First-principles data

## PbHo₂S₄ (Pnma, No. 62)
DFT (r2SCAN) results
Pb-projected mean phonon frequency: 48 cm^-1
Ho-projected mean phonon frequency: 104 cm^-1
S-projected mean phonon frequency: 220 cm^-1

## CoV₂S₆ (C2/m, No. 12)
r2SCAN+rVV10 results
maximum phonon frequency: 444 cm^-1
average phonon frequency ⟨ω⟩: 264 cm^-1
Θ_D from the first moment of the phonon DOS: 506 K
largest phonon band gap: 0 cm^-1
zero-point energy: 49.0 meV per atom
constant-volume specific heat (Cv, 298 K): 0.549 J/(g K)

## CsKNbVN₄ (F4̄3m, No. 216), 1/1 SL
DFT (r2SCAN) results
ΔH_f: -0.98 eV/atom

## LaZr₂F₁₁ (Ibam, No. 72)
DFT (r2SCAN) results
linear strain along a (%) per 1% increase in volume: 0.20
percentage b-axis strain at 1% volumetric strain: 0.16
linear strain along c (%) per 1% increase in volume: 0.64